Mg2HfTi (R3m) | DFT-r2SCAN | unit-cell volume (hexagonal axes) 253.4 Å³ | number of formula units Z 3 | volume per atom 21.12 Å³
CdMgO₃Zn (Cm) | DFT-r2SCAN | conventional cell volume 317.3 Å³ | number of formula units Z 4 | volume per atom 13.22 Å³
Sr2PtCuAs2 (P-6m2) | DFT-r2SCAN | volume of the unit cell (6 atoms) 138.6 Å³
B₆InSb₇ (R3) | DFT-r2SCAN | volume of the unit cell (hexagonal axes, Z = 3) 841.3 Å³
CMoSiW (P3m1) | MACE-MPA-0 (machine-learned potential) | volume of the unit cell 49.89 Å³ | number of formula units Z 1 | volume per atom 12.47 Å³
Cu2AgSn3Sb3 (R3) | optB88-vdW | unit cell volume (hexagonal axes) 663.7 Å³ | number of formula units Z 3 | volume per atom 24.58 Å³
GaPt₂Sb (P6̄m2) | DFT-r2SCAN | cell volume 75.44 Å³ | number of atoms in the cell 4
rock-salt SeZn | DFT-r2SCAN | unit cell volume (8 atoms) 150.3 Å³ | volume per atom 18.79 Å³
AuZn3 (Pm-3m) | DFT-PBEsol | volume of the conventional unit cell (Z = 1) 58.51 Å³ | volume per atom 14.63 Å³
NiSi₃Y₃ (C2/m) | DFT-r2SCAN | volume of the conventional unit cell 552.2 Å³ | number of formula units Z 4
NiAs-type NiSb | DFT-PBE | unit cell volume 70.52 Å³ | number of atoms in the cell 4
CaHg₃Na₂Tl₃ (P6₃/mcm) | DFT-r2SCAN | unit-cell volume 474.7 Å³ | number of formula units Z 2
F₄SrZn (I4₁/a) | r2SCAN+rVV10 | cell volume 339.1 Å³ | number of formula units Z 4
CuS₂Sb (Pnma) | RPBE | cell volume (Z = 4) 356.4 Å³
Br₄LiSc (P2/m) | optB88-vdW | unit cell volume 163.7 Å³ | number of atoms in the cell 6
La5Pb3Sb (P63/mcm) | DFT-r2SCAN | cell volume V 617.9 Å³ | number of formula units Z 2